Simulation summary

trigonal Pt<sub>2</sub>TiO<sub>6</sub> in No. 162 was studied in r2SCAN, Reuss's bound at 300 K, where its Reuss bulk modulus K<sub>R</sub> at 300 K (r2SCAN) equals 215.8 GPa.